Within PBEsol, intermetallic Pt7Ag5 (space group C2/m) is found to have a cell volume V of 371.9 Å³, a number of formula units Z of 2 and a volume per atom of 15.49 Å³. Within vdW-DF-cx, vacancy-ordered double perovskite cesium tellurium bromide (space group Fm-3m) is found to have a cell volume V of 1286 Å³, a number of atoms in the cell of 36 and a volume per atom of 35.72 Å³. MgCdAl4O8 (space group F-43m) was studied in PET-MAD-S 1.6 (machine-learned potential), where its cell volume V (56 atoms) equals 559.4 Å³ and its volume per atom equals 9.989 Å³. Within PBEsol, the mercury magnesium zinc selenide Hg2Mg3ZnSe6 (space group P1) is found to have a cell volume V of 316.2 Å³ and a number of formula units Z of 1. Hf2ZrSSe5 (space group P3m1) was studied in rVV10, where its cell volume V (9 atoms) equals 228.1 Å³. Within r2SCAN, Ba3CaTc2N6 (space group P-3m1) is found to have a cell volume V (12 atoms) of 244.9 Å³. Within r2SCAN+SOC, C2GeTi3 MAX phase is found to have a cell volume V of 147.3 Å³ and a number of atoms in the cell of 12. Within PET-MAD-S 1.6 (machine-learned potential), the calcium cadmium bismuth fluoride CaCdBiF (space group P4/nmm) is found to have a cell volume V (Z = 2) of 182.0 Å³. intermetallic WPt4Ag3 (space group I4/mmm) was studied in PBEsol, where its cell volume V (Z = 2) equals 249.8 Å³. Within r2SCAN, the barium titanium oxide Ba3TiO5 (space group P4/ncc) is found to have a cell volume V (36 atoms) of 644.0 Å³. Within r2SCAN, intermetallic GdCuGa3 (space group I4mm) is found to have a cell volume V (Z = 2) of 177.8 Å³ and a volume per atom of 17.78 Å³. intermetallic Zr2TaCo2 (space group Immm) was studied in revTPSS, where its cell volume V equals 165.4 Å³ and its number of formula units Z equals 2.